Calculated properties

[GGA-PBEsol] rhombohedral Sb in R-3m, +1% biaxial strain in the (0001) plane: free-carrier plasma energy in the c direction = 2.025 eV, ρ × λ parallel to the c axis = 92.42 10⁻¹⁶ Ω m², strain energy = 1.833 meV atom⁻¹, average in-plane stress (tensile positive) = 0.961 GPa
[GGA-PBEsol] WHfN2 in P-6m2, #187, keeping the WMoN2 lattice (remark: doubtful): free-carrier plasma energy in the c direction = 1.143 eV, ρ × λ parallel to the c axis = 109.9 10⁻¹⁶ Ω m²